Computed values

DFT-PBEsol predicts that FePdB2 (Pmc21) has a unit cell volume (8 atoms) of 71.38 Å³.
DFT-r2SCAN gives Hf11Mn2Os8Ir3 (P-3m1) a unit cell volume of 403.4 Å³ and a number of formula units Z of 1.
rVV10 predicts that C10H4O2S4 (P-1) has a unit cell volume of 509.7 Å³, a number of atoms in the cell of 40 and a volume per atom of 12.74 Å³.
PET-OMat-S (machine-learned potential) predicts that MoPb2 (I4/mcm) has a unit cell volume (12 atoms) of 279.6 Å³.
r²SCAN+SOC predicts that SrZn5 (P6/mmm) has a unit cell volume of 109.1 Å³, a number of atoms in the cell of 6 and a volume per atom of 18.18 Å³.
DFT-r2SCAN gives Ta2Co3Be (P63/mmc) a unit cell volume of 144.7 Å³ and a number of atoms in the cell of 12.
r²SCAN+rVV10 predicts that Be2SeS (P-4m2) has a unit cell volume of 62.64 Å³ and a number of formula units Z of 1.
r²SCAN+rVV10 predicts that WF5 (tungsten(V) fluoride) (P-1) has a unit cell volume (12 atoms) of 158.5 Å³.
DFT-PBEsol gives Sn2CGe (P-4m2) a unit cell volume (4 atoms) of 86.58 Å³ and a volume per atom of 21.64 Å³.
DFT-r2SCAN gives La3Pt8Al (R3m) a unit cell volume (hexagonal axes, 36 atoms) of 707.8 Å³.
DFT-HSE06 predicts that YNi4SnAl2 (R-3m) has a unit cell volume (hexagonal axes, Z = 3) of 369.3 Å³.
rev-vdW-DF2 predicts that Sb3S3O2 (I4/mmm) has a unit cell volume (32 atoms) of 611.8 Å³ and a volume per atom of 19.12 Å³.
PET-MAD-S 1.6 (machine-learned potential) predicts that NaSi (C2/c) has a unit cell volume of 747.5 Å³ and a number of formula units Z of 16.
r²SCAN+D4 gives AlTe3 (Ibam) a unit cell volume of 1401 Å³ and a number of atoms in the cell of 32.
DFT-r2SCAN gives Pt8In2As (P4/mmm) a unit cell volume of 179.6 Å³ and a number of atoms in the cell of 11.
DFT-PBE predicts that BaMn6Ni3P5 (P63/mmc) has a unit cell volume of 405.6 Å³, a number of formula units Z of 2 and a volume per atom of 13.52 Å³.